Calculated properties

Cu2InAlS4 [I-42m], electrons in the conduction band by HSE06 + SOC => thermoelectric power (TEP) at 300 K with doping of 1e+18 per cubic centimetre -303 μV/K, thermoelectric power (TEP) at 300 K with doping of 1e+19 per cubic centimetre -128 μV/K, thermoelectric power (TEP) at 300 K with doping of 1e+20 per cubic centimetre -35 μV/K
B–Si–Li–O glass (27.5 at.% B, 7.4 at.% Si, 6.1 at.% Li and 59 at.% O) by DFT-r2SCAN (remark: a learned potential made the glass) => static dielectric constant 4.260
Sc5VRu6 [Cmmm] by DFT-r2SCAN => ρλ figure of merit along the worst transport axis 9.82 ×10⁻¹⁶ Ω m²
Zr3PdPt2In2Al [Amm2] by DFT-r2SCAN => plasma energy 2.89 eV, Fermi-surface rms average of v_F 4.89 ×10⁵ m/s, λ × ρ_0 29.2 ×10⁻¹⁶ Ω m², ħω_p,min 0.84 eV, maximum plasma energy ħω_p 4.84 eV, resistivity–mean free path product along the best axis 10.4 ×10⁻¹⁶ Ω m²
Na3Cr3GeO8 [R-3m] by r2SCAN+U => atomic volume 10.8 Å^3/atom
WCu2Ni [Pmmm] by DFT-r2SCAN => density 12.43 g/cm3, ⟨d_NN⟩ 2.504 Å, lattice constant a 2.562 Å, b-axis lattice constant 3.687 Å, unit cell dimension c 5.230 Å, mean bond length between the Cu site and its 12 nearest neighbours 2.595 Å
L12 VIr3, under an applied pressure of 9 GPa by DFT-PBEsol => DOS within ~0.2 eV of E_F 0.538 states/eV per atom, mean magnitude of the group velocity on the Fermi surface 4.848 10⁵ m/s
ordered Na0.5Li0.5O [Cm] by DFT-PBEsol (remark: doubtful: the cell and its end members may not have kept one structure) => energy of mixing ΔE_mix (reference states: LiO and NaO, both in space group C2/m) 4.908 meV/atom
MgY2Cu [P4/mmm] by HISS (remark: without LO-TO splitting) => top zone-centre optical mode 227 cm^-1
SrAlN [P4/nmm] by DFT-r2SCAN => DOS within ~0.2 eV of E_F 0.173 states/eV per atom
(211)-oriented SrAuGa surface [P213] by DFT-r2SCAN => surface energy per unit area 0.82 J/m2
Ru3(CO)6Cl6·8H2O [P-1] by r2SCAN+rVV10 shifted to the HSE06 gap => calculated absorption onset energy minus bandgap 0.05 eV, optical absorption edge at 10 μm⁻¹ (direct transitions only) 5.39 eV, α_dir(589 nm) 0.00 per μm, theoretical maximum power conversion efficiency of a 0.5 μm thick solar cell from direct absorption 8.1 %
CePtSn [P-62m] by DFT-r2SCAN => slope of ln(magnetic moment) vs. ln(volume) 0.23, incompressibility K 102 GPa
ZrTi2AgN [P4/mmm], +1% uniaxial deformation along [110] by DFT-r2SCAN => lattice constant a 4.167 Å, unit cell dimension c 4.444 Å, density 6.648 g/cm3, ⟨d_NN⟩ 2.280 Å, minimum first-shell coordination distance d_min of Ag 2.927 Å, maximum distance from Ag to its first-shell neighbors 3.046 Å
In2Se3-oct on CdPSe3 by r2SCAN+rVV10 with HSE06 band edges => conduction band offset of In2Se3-oct with respect to CdPSe3 -1.49 eV
YBiO4 [P2/c], (001) surface, 8.2 Å film by HISS (remark: doubtful: it includes the strain energy of another functional's geometry) => surface energy per unit area 1.06 J/m2